Calculated properties

Calculations on α-Bi2Mo3O12 with r2SCANh yield a volume of the unit cell (68 atoms) of 957.4 Å³.

With PBE, we obtain for Hf3Ge3N8 (space group R3) a volume of the unit cell (hexagonal axes) of 575.9 Å³ and a number of atoms in the cell of 42.

Calculations on hexagonal TaAs (space group P63mc) with SevenNet-l3i5 (machine-learned potential) yield a volume of the unit cell of 82.70 Å³ and a number of atoms in the cell of 4.

With PBEsol, we obtain for trigonal CuIn2 (space group P-3m1) a volume of the unit cell of 60.14 Å³ and a number of atoms in the cell of 3.

With MACE-MPA-0 (machine-learned potential), we obtain for Hf2ZrTiN2 (space group Amm2) a volume of the unit cell of 179.0 Å³ and a number of formula units Z of 2.

With SevenNet-l3i5 (machine-learned potential), we obtain for KBa2O6I (space group Fm-3m) a volume of the unit cell (Z = 4) of 670.0 Å³.

With SevenNet-l3i5 (machine-learned potential), we obtain for cubic Ni2P (space group Fm-3m) a volume of the unit cell of 145.3 Å³, a number of formula units Z of 4 and a volume per atom of 12.11 Å³.

Calculations on rhombohedral Ta4Nb3 (space group R-3m) with HSE06 yield a volume of the unit cell (hexagonal axes) of 377.8 Å³ and a number of formula units Z of 3.

Calculations on P4SO6 (space group P21/c) with r2SCAN+rVV10 yield a volume of the unit cell of 699.1 Å³ and a number of formula units Z of 4.

With r²SCAN, we obtain for NaBVO4 (space group I-4) a volume of the unit cell (Z = 2) of 170.0 Å³ and a volume per atom of 12.14 Å³.

With PET-OMat-S+D3(BJ) (machine-learned potential), we obtain for tetragonal Ga4As2PBi (space group P-42m) a volume of the unit cell (Z = 1) of 194.7 Å³.

With PET-OMat-S (machine-learned potential), we obtain for cubic LaYPd2 (space group Fm-3m) a volume of the unit cell (16 atoms) of 376.4 Å³ and a volume per atom of 23.52 Å³.

With r²SCAN, we obtain for Sr3In4Ge2 (space group C2/m) a volume of the unit cell (Z = 2) of 513.8 Å³ and a volume per atom of 28.54 Å³.

Calculations on cubic TiPt12In3 (space group Im-3m) with r²SCAN yield a volume of the unit cell of 508.5 Å³ and a number of formula units Z of 2.

With revTPSS, we obtain for Na2HCl (space group R-3m) a volume of the unit cell (hexagonal axes, 12 atoms) of 223.1 Å³ and a volume per atom of 18.59 Å³.

Calculations on tetragonal ZrCdGa2 (space group P4/mmm) with HSE06 yield a volume of the unit cell of 73.27 Å³ and a number of formula units Z of 1.

Calculations on monoclinic Pd8GeBi2 (space group C2/m) with r²SCAN yield a volume of the unit cell (22 atoms) of 374.7 Å³.

With r²SCAN, we obtain for GaSi2 (space group P-1) a volume of the unit cell of 1439 Å³ and a number of formula units Z of 24.

With PBEsol, we obtain for Na2LaSbTe4 (space group P2/m) a volume of the unit cell (8 atoms) of 258.3 Å³.

With vdW-DF2, we obtain for B11 ZrAg (space group P4/nmm) a volume of the unit cell (Z = 2) of 87.52 Å³.

Calculations on hexagonal SrPtAs (space group P-6m2) with PET-MAD-S 1.6 (machine-learned potential) yield a volume of the unit cell of 71.34 Å³ and a number of formula units Z of 1.

With r²SCAN, we obtain for orthorhombic MgH(BH4) (space group P212121) a volume of the unit cell of 383.6 Å³ and a number of atoms in the cell of 28.

With r²SCAN, we obtain for orthorhombic Zr7N8 (space group Fmm2) a volume of the unit cell of 3053 Å³ and a number of atoms in the cell of 240.

With r2SCAN+rVV10, we obtain for hexagonal RhAl3 (space group P63/mmc) a volume of the unit cell (8 atoms) of 120.9 Å³.